Simulation summary

Task: estimate the r²SCAN+SOC result for C₂H₈NCl [P2₁/m].
Answer: valence spin splitting 0.00 meV, valence spin splitting coefficient α 0.00 eV Å, conduction spin splitting 0.00 meV and conduction spin splitting coefficient α 0.00 eV Å

Q: What does r²SCAN+SOC give for FLaO₄Te [C2/m]?
A: The valence spin splitting is 0.00 meV, the valence spin splitting coefficient α is 0.00 eV Å, the conduction spin splitting is 0.00 meV and the conduction spin splitting coefficient α is 0.00 eV Å.

Q: What does r²SCAN+SOC give for Ag₃Bi₃S₈Zr [R-3m]?
A: The valence spin splitting is 0.00 meV, the valence spin splitting coefficient α is 0.00 eV Å, the conduction spin splitting is 0.00 meV and the conduction spin splitting coefficient α is 0.00 eV Å.

Task: estimate the r²SCAN+SOC result for Ba₆Br₂ClN₃ [C2/m].
Answer: valence spin splitting 0.00 meV, valence spin splitting coefficient α 0.00 eV Å, conduction spin splitting 0.00 meV and conduction spin splitting coefficient α 0.00 eV Å

Q: What does r²SCAN+SOC give for BiB3O6 [Pca21]?
A: The valence spin splitting is 0.00 meV and the conduction spin splitting is 190 meV.

Task: estimate the r²SCAN+SOC result for C₆H₉Cl₃O [P2₁/c].
Answer: valence spin splitting 0.00 meV, valence spin splitting coefficient α 0.00 eV Å, conduction spin splitting 0.00 meV and conduction spin splitting coefficient α 0.00 eV Å

Task: estimate the r²SCAN+SOC result for O₄PSc [P6₄22].
Answer: valence spin splitting 0.00 meV and conduction spin splitting 0.00 meV

Task: estimate the r²SCAN+SOC result for F₃GaH₃N [Aem2].
Answer: valence spin splitting 2 meV and conduction spin splitting 0.00 meV

Task: estimate the r²SCAN+SOC result for Cl₂O₂Sr₃ [C2/m].
Answer: valence spin splitting 0.00 meV, valence spin splitting coefficient α 0.00 eV Å, conduction spin splitting 0.00 meV and conduction spin splitting coefficient α 0.00 eV Å

Task: estimate the r²SCAN+SOC result for Cl₄Mo₃S₇ [P2₁/c].
Answer: valence spin splitting 0.00 meV, valence spin splitting coefficient α 0.00 eV Å, conduction spin splitting 0.00 meV and conduction spin splitting coefficient α 0.00 eV Å

Task: estimate the r²SCAN+SOC result for sarcopside-type Mg₃O₈P₂.
Answer: valence spin splitting 0.00 meV, valence spin splitting coefficient α 0.00 eV Å, conduction spin splitting 0.00 meV and conduction spin splitting coefficient α 0.00 eV Å

Q: What does r²SCAN+SOC give for C₁₅H₁₂Br₂O [Cc]?
A: The valence spin splitting is 11 meV, the valence spin splitting coefficient α is 0.11 eV Å and the conduction spin splitting is 1 meV.